At the phonons alone in r²SCAN, at 300 K level, Hf4CuSi3 (Pmm2) shows a mean free path of conduction electrons at 300 K with the r2SCAN meta-GGA of 5.8 nm.